When SrHg2InSb [C2/m] is calculated with PBEsol, the cell volume (Z = 4) is 542.3 Å³.
When Ga2AsBr [Pmn21] is calculated with PBEsol, the unit cell volume is 223.5 Å³ and the number of formula units Z is 2.
We ran optB86b-vdW on ZnNi [R-3m] and found that its cell volume (hexagonal axes) is 227.4 Å³ and its number of formula units Z is 9.
We ran SevenNet-0 (machine-learned potential) on CuHg2InSe4 [I-4] and found that its unit cell volume (Z = 2) is 449.0 Å³.
We ran HSE06 on Nb2Ru2CN2 [Imm2] and found that its unit cell volume (14 atoms) is 155.2 Å³.
We ran r2SCAN+rVV10 on CrZrF6 [P-1] and found that its unit cell volume is 112.1 Å³ and its number of formula units Z is 1.
We ran HSE06 on TiRh2Al3 [P4/mmm] and found that its unit cell volume is 84.46 Å³, its number of formula units Z is 1 and its volume per atom is 14.08 Å³.
When Sr7CaNb16O32 [Cm] is calculated with r2SCANh, the unit-cell volume is 1480 Å³, the number of formula units Z is 2 and the volume per atom is 13.21 Å³.
When zincite (zinc(II) oxide) is calculated with SevenNet-l3i5 (machine-learned potential), the unit cell volume (Z = 2) is 49.66 Å³.
When Ti2NbRuN4 [P-6m2] is calculated with r2SCAN+D3(BJ)-ATM, the cell volume is 80.41 Å³ and the number of formula units Z is 1.
We ran r2SCAN+rVV10 on Na2SnSe2 [Pnma] and found that its unit-cell volume is 538.0 Å³ and its number of atoms in the cell is 20.
We ran EAM (force field) on CoCuAl12 [Cmmm] and found that its cell volume V (28 atoms) is 444.8 Å³.